DFT results

## 2H-CuYO2 (space group #194)
PET-OMAD-S+D3(BJ) (machine-learned potential) results
volume of the conventional unit cell: 118.0 Å³
number of formula units Z: 2

## Sr2N (space group #166)
DFT (PBE) results
volume of the conventional unit cell (hexagonal axes, 9 atoms): 268.6 Å³

## OsSr2H6 (space group #225)
DFT (r2SCAN) results
volume of the conventional unit cell (Z = 4): 441.7 Å³
volume per atom: 12.27 Å³

## AlAg2 (space group #65)
hybrid DFT (HSE06) results
volume of the conventional unit cell (12 atoms): 200.9 Å³